Simulation summary

Crystal & Method & Closest atomic contact across the interface [angstrom] & Interfacial dipole [eV] \\
\hline
orthorhombic CaSnO$_{3}$ (100) with a cubic VRh$_{3}$ (110) overlayer & r²SCAN+rVV10 & 1.76 & -0.616 \\